Simulation summary

1. monoclinic ZrAl2S5 [No. 8]: r2SCAN+rVV10 net moment 0.00 μB/formula unit